Simulation summary

We ran TASK on MoBaF6 [R-3m, rhombohedral] and found that its largest spin moment on one atom is 1.851 μB.